First-principles data

Formula; Symmetry; Method; Result
Y2Pd3ZnAl4; P-4m2; DFT-r2SCAN; "shear elastic modulus 20.0 GPa; E-modulus 56.6 GPa; Poisson's ratio 0.41; mass density 6.04 g/cm³; bulk modulus 108 GPa; universal anisotropy factor AU 6.0"
LaSbO4; P21/c; r2SCAN+rVV10; "shear elastic modulus 40 GPa; E-modulus 107 GPa"
PbBi2Se4; R-3m; r2SCAN+rVV10; "shear elastic modulus 22.3 GPa; E-modulus 55.7 GPa"
Mn₂Na₃O₆Sb; C2/m; r2SCAN+U; "shear elastic modulus 58.8 GPa; E-modulus 148 GPa; Poisson's ratio 0.26; mass density 4.69 g/cm³; bulk modulus 99.2 GPa; universal anisotropy factor AU 0.36"
PdRhSi; F4̄3m; DFT-r2SCAN; "shear elastic modulus 68 GPa; E-modulus 183 GPa"
Ag₆SrZn₂; P4/mmm; DFT-r2SCAN; "shear elastic modulus 24.9 GPa; E-modulus 67.0 GPa; Poisson's ratio 0.35; mass density 8.23 g/cm³; bulk modulus 71.3 GPa; universal anisotropy factor AU 1.4"
CsMoO(P2O7); P21/c; r2SCAN+U; "shear elastic modulus 22.7 GPa; E-modulus 56.8 GPa; Poisson's ratio 0.25; mass density 3.76 g/cm³; bulk modulus 37.0 GPa; universal anisotropy factor AU 0.85"
GeMn₃N; I4/mcm; DFT-r2SCAN; "shear elastic modulus 57.8 GPa; E-modulus 146 GPa; Poisson's ratio 0.27; mass density 6.66 g/cm³; bulk modulus 104 GPa; universal anisotropy factor AU 0.35"